Simulation summary

Q: What does GAM give for CuTiSiP in No. 129 (at the lattice parameters of ZrCuSiP)?
A: The density of states within about 0.2 eV of the Fermi level is 0.321 states/eV per atom.

Task: estimate the r²SCAN+rVV10 result for SrGeS2 in No. 12.
Answer: energy above hull 100 meV/atom, cohesive energy 4.39 eV/atom and density 3.28 g/cm³

Task: estimate the r²SCAN+rVV10 result for ordered W0.5Mo0.5Se1.5S0.5 in No. 187.
Answer: mean Bader basin volume (W) 13.6 Å³, mean Bader basin volume (Mo) 13.6 Å³, mean Bader basin volume (Se) 23.6 Å³ and mean Bader basin volume (S) 21.8 Å³

Task: estimate the r²SCAN result for BiMg2RhO6 in R3.
Answer: nearest neighbours (Mg–O) 2.03 Å, nearest neighbours (Rh–O) 2.03 Å and nearest neighbours (Bi–O) 2.13 Å

Q: What does r²SCAN give for the Fe-Ni-Al compound Fe2Ni5Al in No. 139?
A: The states at the Fermi level per eV per atom of its element (Fe 3d) is 0.52, the states at the Fermi level per eV per atom of its element (Ni 3d) is 0.59 and the states at the Fermi level per eV per atom of its element (Al 3p) is 0.24.

Q: What does r²SCAN give for the Sr-Ca-Rh compound SrCa3Rh in No. 6?
A: The shear modulus is 11.0 GPa, the Young's modulus is 28.2 GPa, the Poisson ratio is 0.28, the density is 2.94 g/cm³, the hydrostatic bulk modulus is 20.9 GPa and the universal anisotropy index is 0.35.

Q: What does r²SCAN give for Ta2FeB2 in Immm?
A: The field gradient Vzz (Ta) is -3.91 ×10²¹ V/m², the field gradient's asymmetry (Ta) is 0.61, the quadrupole coupling size (Ta) is 299 MHz, the highest NQR line (Ta) is 61.7 MHz, the field gradient Vzz (Fe) is -5.25 ×10²¹ V/m² and the field gradient's asymmetry (Fe) is 0.45.

Q: What does r²SCAN+U give for CrIrF6 in R-3?
A: The net moment is 0.38 μB/atom.